antifluorite Mg2Ge (Fm-3m), neutral Ge vacancy, Ge-rich
functional: r2SCAN meta-GGA
formation energy: 3.12 eV

Sn₃AlIr₄La₂ (#115), neutral lanthanum-site vacancy, 30-atom supercell, elemental reference states
functional: DFT (PBEsol)
formation energy: 4.30 eV

AuMn₄SiC₂ (#187), neutral silicon-on-gold antisite defect, 32-atom supercell, elemental reference states
functional: PET-OMat-S (machine-learned potential)
formation energy: -0.17 eV

Au5Ag2Cu (C2/m), neutral Ag-on-Au antisite (next to 8 Au and 4 Cu), 32-atom cell, from the pure elements
functional: PET-OMat-S (machine-learned potential)
formation energy: -0.01 eV

Sr2Pt3ZnSi4 (P-4m2), neutral Si vacancy, site 2g at 0 0.5 0.87, Si-rich
functional: r2SCAN meta-GGA
formation energy: 1.36 eV

CoV₃ (#223), neutral vanadium-site vacancy, V-rich conditions
functional: r2SCAN meta-GGA
formation energy: 3.26 eV

rorisite (CaFCl), neutral chlorine-site vacancy, 48-atom supercell, elemental reference states
functional: SevenNet-l3i5 (machine-learned potential)
formation energy: 2.92 eV

In₄PtIrSc₂ (#38), neutral scandium-site vacancy (next to 2 Pt), 24-atom supercell, elemental reference states
functional: SevenNet-l3i5 (machine-learned potential)
formation energy: 1.96 eV

Al2WO6 (Pbcn), neutral W vacancy, W-rich
functional: r2SCAN meta-GGA
formation energy: 16.32 eV

ordered Cd₀.₇₅Zn₀.₂₅S₀.₅Se₀.₅ (#38), neutral sulfur-site vacancy (4-fold site), 32-atom supercell, elemental reference states
functional: r2SCAN meta-GGA
remark: doubtful: it includes the strain energy of another functional's geometry
formation energy: 1.60 eV

Cr₆ZrGe₆ (#191), neutral carbon interstitial, 39-atom supercell, elemental reference states
functional: PET-MAD-S 1.6 (machine-learned potential)
formation energy: 2.48 eV

Pt₂YMg₄ (#136), neutral boron interstitial, 28-atom supercell, elemental reference states
functional: mBEEF
remark: doubtful: it includes the strain energy of another functional's geometry
formation energy: 1.20 eV

Mo₈WTa₃ (#1), neutral tantalum-site vacancy (site 2 of 3), 24-atom supercell, elemental reference states
functional: BEEF-vdW
remark: doubtful: it includes the strain energy of another functional's geometry
formation energy: 4.00 eV

Ca₃SiO (#74), neutral silicon-site vacancy, Si-rich conditions
functional: r2SCAN meta-GGA
formation energy: 3.06 eV

AlZr₃S (#63), neutral sulfur self-interstitial, 30-atom supercell, elemental reference states
functional: HSE06 hybrid DFT
remark: doubtful: it includes the strain energy of another functional's geometry
formation energy: -0.81 eV

Zr3RuZn2 (P-3m1), neutral Zn-on-Ru antisite, 36-atom cell, from the pure elements
functional: HSE06 hybrid DFT
remark: doubtful: it includes the strain energy of another functional's geometry
formation energy: 0.79 eV

CuMnSeTe (Cm), neutral Se vacancy, 32-atom cell, from the pure elements
functional: r2SCAN meta-GGA
remark: doubtful: it includes the strain energy of another functional's geometry
formation energy: 2.58 eV

Ru₆WV (#187), neutral tungsten-on-ruthenium antisite defect (site 2 of 2), 24-atom supercell, elemental reference states
functional: OFR2
remark: doubtful: it includes the strain energy of another functional's geometry
formation energy: 0.12 eV

Bi₂In₂Cu (#15), neutral indium-on-bismuth antisite defect, 30-atom supercell, elemental reference states
functional: DFT (PBEsol)
formation energy: 0.03 eV

3R-niobium disulphide, neutral sulfur-site vacancy, 3a site (0, 0, 0.42), S-rich conditions
functional: r2SCAN+rVV10
formation energy: 2.54 eV

Ni₃ScB₂ (#74), neutral nickel-site vacancy (4-fold site), 36-atom supercell, elemental reference states
functional: r2SCAN meta-GGA
formation energy: 2.47 eV

ordered CdS₀.₂₅Te₀.₇₅ (#160), neutral tellurium-site vacancy (site 1 of 3), 32-atom supercell, elemental reference states
functional: r2SCAN+SOC
remark: doubtful: it includes the strain energy of another functional's geometry
formation energy: 2.94 eV

Zn₄Cd₂S₃Se₃ (#6), neutral cadmium-site vacancy (site 2 of 2), 24-atom supercell, elemental reference states
functional: SevenNet-l3i5 (machine-learned potential)
formation energy: 2.98 eV

AlFeLa₂O₆ (#148), neutral hydrogen interstitial, 40-atom supercell, elemental reference states
functional: HSE06 hybrid DFT
remark: not the ground state; doubtful: it includes the strain energy of another functional's geometry
formation energy: 1.42 eV